Computed values

TlInS2 (R-3m, no. 166)
functional: r²SCAN+SOC
remark: The undoped crystal's own electrons and holes change the coefficient by 10 μV/K or more up to 10¹⁸ per cm³ at 900 K, and the second set's often at heavier doping and lower temperature too. Those values hang on the gap, and on giving electrons and holes the same relaxation time. r2SCAN usually makes a gap too narrow. HSE06 gives these bands a gap of 1.21 eV
relaxation-time-normalized electrical conductivity of the undoped crystal at 600 K: 0.0015 ×10¹⁸ per Ω m s
relaxation-time-normalized electrical conductivity of the undoped crystal at 900 K: 0.049 ×10¹⁸ per Ω m s

LuGaO3 (P63cm), at 300 K
functional: r2SCAN
wavenumber below which vibrational modes carry 50% of the heat current: 53 cm⁻¹
wavenumber below which vibrational modes carry 90% of the heat current: 130 cm⁻¹

Li15Pd4 (I-43d)
functional: r2SCAN
minimum Li–Pd interatomic distance: 2.61 angstrom
nearest-neighbour spacing d(Li–Li): 2.69 angstrom

MoRhPt (Imm2)
functional: r2SCAN
remark: metallic, and in good metals electrons carry most of the heat
B/G: 1.97
vl: 5.75 km s⁻¹
transverse elastic wave velocity vt: 3.16 km s⁻¹
Debye velocity: 3.53 km s⁻¹
Debye temp.: 429 K
minimal lattice thermal conductivity (k_min): 1.1 W/(m·K)

InGaSb2(100) [zincblende (110)]/lanthanum hafnate (110) stack
functional: r²SCAN+rVV10 with HSE06 band edges
valence band offset ΔEv (positive if lower in La2Hf2O7): 3.49 eV
conduction band offset ΔEc (positive if lower in La2Hf2O7): -2.30 eV

Ca3Pt4Sn4 (I-43m, no. 217)
functional: r2SCAN
imaginary part of the interband dielectric function at 0.5 eV: 43
imaginary part of the interband dielectric function at 0.75 eV: 27
imaginary part of the interband dielectric function at 1 eV: 14
imaginary part of the interband dielectric function at 1.25 eV: 17
imaginary part of the interband dielectric function at 1.5 eV: 29
imaginary part of the interband dielectric function at 2 eV: 19

In4GaP4Sb (Imm2), at 3 GPa
functional: r2SCAN
remark: without LO-TO splitting
highest phonon wavenumber at q = 0 (without LO–TO splitting): 347 cm⁻¹

MgRu2Sb (Fm-3m)
functional: r2SCAN
wavelength at the reflectance minimum: 420 nm
reflectivity at the dip: 41 %

Ga2GeTe (I-42d, no. 122)
functional: r2SCAN
ε∞ (r2SCAN): 13.57

β-GeSe2, Se_i, in the growth limit that most favours this defect
functional: r²SCAN+rVV10 with HSE06 band edges
remark: further charges may be stable
defect formation energy with EF halfway between the VBM and CBM: 0.65 eV

Ca2Zn (I4/mmm)
functional: r2SCAN
reflectance (λ = 450 nm): 51 %
reflectance (λ = 550 nm): 75 %
reflectance (λ = 633 nm): 78 %
reflectance (λ = 650 nm): 79 %

SrBiF5 (C2/c, no. 15)
functional: r2SCAN
distance to the convex hull: 21 meV atom⁻¹
cohesion energy: 4.51 eV atom⁻¹
theoretical density: 6.44 g cm⁻³
DFT+SOC formation energy: -3.215 eV atom⁻¹

CuScAs2O7 (C2), electrons
functional: r²SCAN+SOC
remark: The undoped crystal's own electrons and holes change the coefficient by 10 μV/K or more up to 10¹⁸ per cm³ at 600 K and up to 10¹⁹ at 900 K, and the second set's often at heavier doping and lower temperature too. Those values hang on the gap, and on giving electrons and holes the same relaxation time. r2SCAN usually makes a gap too narrow. HSE06 gives these bands a gap of 2.11 eV
highest power factor normalised by the relaxation time at room temperature: 2.8 ×10¹⁰ W/(m K² s)
highest power factor normalised by the relaxation time at 600 K: 7.8 ×10¹⁰ W/(m K² s)
highest power factor normalised by the relaxation time at 900 K: 14 ×10¹⁰ W/(m K² s)

Pm-3m Ca3SnO(110) on F-43m GaAs(110)
functional: r²SCAN+rVV10
interfacial work of separation: 1.03 J/m²
shortest nearest-neighbour distance across the interface: 2.78 angstrom
interface dipole Δ: -1.99 eV

PuRhGa (P-62m)
functional: r2SCAN
Pu 6d projected DOS at the Fermi level (states/eV per Pu atom): 0.39
Pu 5f projected DOS at the Fermi level (states/eV per Pu atom): 1.91
Rh 4d projected DOS at the Fermi level (states/eV per Rh atom): 0.39
Ga 4s projected DOS at the Fermi level (states/eV per Ga atom): 0.031
Ga 4p projected DOS at the Fermi level (states/eV per Ga atom): 0.37

C18H20MnN4O6S2 (P-1, no. 2)
functional: r²SCAN+rVV10
stiffness coefficient c11: 27.9 GPa
stiffness coefficient c12: 20.9 GPa
stiffness coefficient c13: 19.6 GPa
stiffness coefficient c22: 67.9 GPa
stiffness coefficient c23: 31.6 GPa
stiffness coefficient c33: 26.6 GPa